optB86b-vdW run on NbRu5PtAl5 in I-4m2 finished: unit-cell volume (24 atoms) = 334.0 Å³, volume per atom = 13.92 Å³
r²SCAN run on CdSc2S4 thiospinel finished: unit cell volume (56 atoms) = 1250 Å³